According to DFT-r2SCAN, tetragonal CaCm2S4 in I-42d has an average Bader charge of Ca of 1.52 e, an average Bader charge of Cm of 1.85 e and an average Bader charge of S of -1.30 e. According to DFT-r2SCAN, tetragonal NbCo9Al2 in P4/mmm has an average Bader charge of Nb of 1.13 e, an average Bader charge of Co of -0.54 e and an average Bader charge of Al of 1.88 e. According to r2SCAN shifted to the HSE06 gap, monoclinic NaLi2PaS4 in P2/m has a principal refractive index at 589 nm (axis inclined 46° to c) of 2.32, a real part of the refractive index for E ∥ b at 589 nm of 2.52 and a refractive index n at 28° from [100] (λ = 589 nm) of 2.63. According to r2SCAN+rVV10 with HSE06 band edges, H vacancy in Be(H2PO2)2 in P41212 (site 8b at 0.01 0.16 0.19, in equilibrium with the phases into which the crystal would decompose) has a formation energy for E_F in the middle of the band gap of 1.65 eV. At the OFR2 level, beta-ThSi2 shows a unit-cell parameter a of 4.108 Å and a lattice parameter c of 4.129 Å. As measured, it has a = 4.136, c = 4.126 Å (hexagonal). At the AM05 level, Rb2FeO4 in Cmcm (spins alternating (001) planes) shows a cell volume per atom of 19.7 Å³ per atom. According to DFT-r2SCAN, tetragonal TiV2PtN in P4/mmm has a worst-axis resistivity scaling figure of merit ρ_0 × λ of 34.9 ×10⁻¹⁶ Ω m². At the DFT-r2SCAN level, Cu7O3 in P4/mmm shows an E_f of -0.16 eV atom⁻¹. According to DFT-r2SCAN, orthorhombic Fe3RhPd4 in Pmma has a Fermi-level density of states of 0.56 per eV per atom. At the r2SCAN+rVV10 with HSE06 band edges level, R-3m Ba3V2O8(0001) on P-3m1 HfS2(0001) shows a valence-band offset (film minus the substrate) of 0.740 eV and a conduction-band offset (film minus the substrate) of 4.24 eV. According to r2SCAN+rVV10, Ba6N3ClF2 in P-3m1 has an average Bader charge of Ba of 1.37 e, an average Bader charge of N of -1.85 e, an average Bader charge of Cl of -0.85 e and an average Bader charge of F of -0.90 e. At the DFT-r2SCAN level, K4CaSi3O9 in Ama2 shows a cell volume per atom of 14.7 Å³ per atom.